Computed values

## TiTaC in P31m
PBEsol+DMFT results
coefficient of the T-linear term in the electronic heat capacity: 4.554 mJ/(mol K²)